At the HSE06 level, rhombohedral PdAg3F8 (R-3m, #166) shows a computed bandgap Eg for a single spin orientation of 2.34 eV. At the HSE06 level, orthorhombic MgAg2F5 (Pbcn, #60) shows a computed bandgap Eg for a single spin orientation of 4.06 eV. At the HSE06 level, Co2MnS4 (Imma) shows a computed bandgap Eg for a single spin orientation of 1.28 eV. According to HSE06, rhombohedral Bi4F15 (R-3c, #167) has a computed bandgap Eg for a single spin orientation of 2.07 eV. According to HSE06, La2ZnFeO6 (R-3) has a computed bandgap Eg for a single spin orientation of 3.78 eV. At the HSE06 level, monoclinic IrFeCa2O6 (C2/m, #12) shows a computed bandgap Eg for a single spin orientation of 4.41 eV. According to HSE06, orthorhombic Fe6Mn2CaSr7O24 (Amm2, #38) has a computed bandgap Eg for a single spin orientation of 1.83 eV. According to HSE06, trigonal VAg2Rb3Br9 (P-3m1, #164) has a computed bandgap Eg for a single spin orientation of 1.97 eV. According to HSE06, trigonal PuPa2O6 (P-3m1, #164) has a computed bandgap Eg for a single spin orientation of 5.46 eV. According to HSE06, Bi3O2(PO4)2 (P-1) has a computed bandgap Eg for a single spin orientation of 5.01 eV. According to HSE06, Cu6NiGeS8 (F-43m) has a computed bandgap Eg for a single spin orientation of 0.51 eV. At the HSE06 level, cubic U3NaK4O12 (Im-3m, #229) shows a computed bandgap Eg for a single spin orientation of 4.23 eV.